DFT results

When LaY2Pd9 in P4/mmm is calculated with r2SCAN, the mean Bader charge (La) is 1.46 e, the mean Bader charge (Y) is 1.74 e and the mean Bader charge (Pd) is -0.55 e. When La$_2$Pt$_3$AuAl$_4$ in P$\bar{4}$m2 is calculated with r2SCAN, the bulk modulus is 119 GPa. When SrMg$_3$Ni in Pm$\bar{3}$m is calculated with r2SCAN, the absorption of a small sphere in water (400 to 700 nm) is 17 μm²/μm³ and the absorption of a small sphere in water (700 to 1350 nm) is 8.5 μm²/μm³. We ran r²SCAN with HSE06 band edges on Y on Ge's site in pyrochlore Y2Ge2O7 in Fd-3m (remark: further charges may be stable) and found that its transition level above valence band (0/-1) is 1.28 eV and its transition level below conduction band (0/-1) is 3.91 eV. We ran r2SCAN on SrRuF₆ in C2 and found that its energy of formation is -2.86 eV per atom. When the AgYTe$_2$(001)/KHgF$_3$(100) heterointerface is calculated with r²SCAN+rVV10 with HSE06 band edges, the valence offset (film less substrate) is 1.92 eV and the conduction offset (film less substrate) is 1.19 eV. When SbI3 in P-31m is calculated with HSE06, the theoretical smallest direct gap is 2.298 eV. Experiment gives SbI3 (R-3) a band gap of 2.2 eV. When TaW$_2$NbP$_4$ in P$\bar{6}$m2 is calculated with r2SCAN, the volume is 15.1 Å³ per atom. When La$_2$CuAl$_7$ in P$\bar{4}$m2 is calculated with r2SCAN, the mean Bader basin volume (La) is 23.5 Å³, the mean Bader basin volume (Cu) is 21.1 Å³ and the mean Bader basin volume (Al) is 19.6 Å³. We ran r²SCAN+rVV10 on ScSbTe$_3$ in Pnma and found that its mean phonon frequency (Sc) is 187 cm-1, its mean phonon frequency (Sb) is 96 cm-1 and its mean phonon frequency (Te) is 98 cm-1. We ran r2SCAN on NaVSe$_2$ in R$\bar{3}$m and found that its reflectance (450 nm) is 29 %, its reflectance (550 nm) is 28 %, its reflectance (633 nm) is 28 % and its reflectance (650 nm) is 28 %. When triclinic CaGe$_2$O$_5$ is calculated with r2SCAN, the shear modulus is 64.9 GPa, the Young's modulus is 168 GPa, the Poisson ratio is 0.29, the density is 4.85 g/cm³, the hydrostatic bulk modulus is 124 GPa and the universal anisotropy index is 2.4. As measured, CaGe2O5 (phase not stated) has a density of 4.86 g/cm³. When Ag$_5$Au$_6$Ga in Immm is calculated with r2SCAN, the resistivity times mean free path along worst axis is 11.4 ×10⁻¹⁶ Ω m². When CaPtFeSi$_2$ in I$\bar{4}$m2 is calculated with r2SCAN, the lowest optical phonon at the zone centre (negative if imaginary) is 167.8 cm⁻¹. When F on O's site in Ca4P6O19 in P-1 (site 2i at 0.18 0.97 0.44, in the growth that favours it most) is calculated with r²SCAN with HSE06 band edges, the formation energy with Fermi level at valence band top (charge +1) is -2.62 eV, the formation energy with Fermi level at valence band top (charge 0) is 2.42 eV and the formation energy with Fermi level at valence band top (charge -1) is 6.35 eV. We ran r²SCAN+U on K$_2$VBr$_2$F$_4$ in Fmmm and found that its nearest neighbours (V–F) is 1.83 Å, its nearest neighbours (V–Br) is 2.53 Å and its nearest neighbours (K–F) is 2.69 Å. When B2 FeCo is calculated with r2SCAN, the mean ε2 of the transitions between bands from 800 to 2500 nm is 12.4, the mean absorption of a small sphere in water from 700 to 1350 nm is 6.4 μm² per μm³ and the mean absorption of a small sphere in water from 400 to 700 nm is 13.3 μm² per μm³. We ran r²SCAN+rVV10 on InGa$_7$Se$_6$S$_2$ in P3m1 and found that its theoretical widest gap near the Fermi level is 1.345 eV and its theoretical gap between filled and empty levels is 1.345 eV. We ran r2SCAN on FePt$_4$ in I4/m and found that its shear modulus is 76 GPa and its Young's modulus is 207 GPa. We ran r2SCAN on Ag2HgSnTeSe3 in Cm and found that its net moment is 0.00 μB per atom. When Mo on GaN(000-1) is calculated with r2SCAN, the interface energy is 1.74 J/m². We ran r²SCAN+rVV10 on ZnSe(100) covered by Ni$_3$Sn$_4$(001) and found that its shortest distance across is 2.39 Å and its interface dipole is -0.165 eV. When Ta$_4$Nb$_2$In$_3$C$_3$ in C2/c is calculated with r2SCAN, the states at Fermi level with spin-orbit coupling is 0.42 per eV per atom. When ZnVF$_5$ in C2/c is calculated with r²SCAN+U shifted to the HSE06 gap, the refractive index at 589 nm (along c) is 1.49, the refractive index at 589 nm (along b) is 1.56 and the refractive index at 589 nm (perpendicular to the bc plane) is 1.57. We ran r2SCAN on CaYPd$_6$ in P4/mmm and found that its resistivity times mean free path along worst axis is 14.0 ×10⁻¹⁶ Ω m². When RbInS$_2$ in I4/mcm is calculated with r²SCAN and r²SCAN+rVV10, the electronic permittivity is 4.46, the ionic permittivity is 3.12, the refractive index is 2.11, the birefringence is 0.280, the reflectance below the gap is 0.128 and the electronic polarisability is 13.7 Å³ per formula unit. We ran HSE06 on AgMnO$_2$ in C2/m and found that its sizes of the largest moments within atomic spheres (Mn) is 3.34 μB. When pyrochlore neodymium zirconium oxide is calculated with Boltzmann equation in r²SCAN, the share of the lattice thermal conductivity that is tunnelling between modes at 300 K by the Boltzmann equation in r2SCAN is 36.26 %, the ratio of the best direction's lattice thermal conductivity to the worst's at 300 K by the Boltzmann equation in r2SCAN is 1.00, the lattice thermal conductivity in its worst direction at 300 K by the Boltzmann equation in r2SCAN is 1.61 W/(m K), the mean width of the phonons, as a share of their frequency, at 300 K by the Boltzmann equation in r2SCAN is 7.90 % and the mean lattice thermal conductivity in r2SCAN at 300 K is 1.61 W/(m K). When Nd2Zr2O7 (Fd-3m) is measured, the thermal conductivity is 1.6 W/(m K). When MoRh2Ir in Cmcm is calculated with r2SCAN, the colour CIELAB (L*) is 85, the colour CIELAB (a*) is 1, the colour CIELAB (b*) is -3 and the colour CIELAB (C*) is 3. When Na$_3$Rh$_3$TiS$_8$ in R$\bar{3}$m is calculated with r2SCAN, the mean electron mass is 0.66 electron masses. When Rh$_2$CuZn in P4/mmm is calculated with r2SCAN, the mean spins with what they induce (Rh) is 0.48 μB. When HgZn$_3$ in P6$_3$/mmc is calculated with r2SCAN, the net moment is 0.00 μB per atom.